{"formula": "PbIn₃Sr", "sg": "#119", "xc": "PBEsol", "unit cell volume [Å³]": 303.0, "number of formula units Z": 2}